When BiSCl (Pnma) is calculated with r²SCAN+rVV10 shifted to the HSE06 gap, the refractive index at long wavelengths is 2.65, the electronic permittivity is 7.05, the refractive index at 589 nm is 2.88, the birefringence at long wavelengths is 0.093, the birefringence at 589 nm is 0.150 and the onset of direct absorption at 1 per μm is 2.81 eV.
When C8H8ClNO6 (P-1) is calculated with r²SCAN+rVV10 shifted to the HSE06 gap, the refractive index at long wavelengths is 1.77, the electronic permittivity is 3.12, the refractive index at 589 nm is 1.82, the birefringence at long wavelengths is 0.466, the birefringence at 589 nm is 0.561 and the Abbe number is 16.
When C6H15ClN4O2 (P1) is calculated with r²SCAN+rVV10 shifted to the HSE06 gap, the refractive index at long wavelengths is 1.63, the electronic permittivity is 2.66, the refractive index at 589 nm is 1.65, the birefringence at long wavelengths is 0.100, the birefringence at 589 nm is 0.105 and the Abbe number is 55.
We ran r²SCAN+rVV10 shifted to the HSE06 gap on As1 Cr1 S4 (C2/m) and found that its refractive index at long wavelengths is 3.53, its electronic permittivity is 12.5, its refractive index at 589 nm is 3.21, its birefringence at long wavelengths is 0.837, its birefringence at 589 nm is 0.675 and its onset of direct absorption at 1 per μm is 0.72 eV.
When C7H6S5 (P-1) is calculated with r²SCAN+rVV10 shifted to the HSE06 gap, the refractive index at long wavelengths is 2.15, the electronic permittivity is 4.61, the refractive index at 589 nm is 2.60, the birefringence at long wavelengths is 0.667, the birefringence at 589 nm is 1.028 and the onset of direct absorption at 1 per μm is 2.23 eV.
We ran r²SCAN shifted to the HSE06 gap+SOC on Bi6 Pb1 S10 (R-3m) and found that its refractive index at long wavelengths is 3.89, its electronic permittivity is 15.1, its refractive index at 589 nm is 4.75, its birefringence at long wavelengths is 0.295, its birefringence at 589 nm is 0.660 and its onset of direct absorption at 1 per μm is 0.80 eV.
When NaCuCl2 (Pnma) is calculated with r²SCAN shifted to the HSE06 gap, the refractive index at long wavelengths is 1.71, the electronic permittivity is 2.91, the refractive index at 589 nm is 1.74, the birefringence at long wavelengths is 0.065, the birefringence at 589 nm is 0.065 and the Abbe number is 35.
When T-La2CuO4 (I4/mmm) is calculated with r²SCAN shifted to the HSE06 gap, the refractive index at long wavelengths is 2.23, the electronic permittivity is 4.97, the refractive index at 589 nm is 2.34, the birefringence at long wavelengths is 0.206, the birefringence at 589 nm is 0.315 and the Abbe number is 12. Experimentally, La2CuO4 (Cmce) has an electronic permittivity of 5.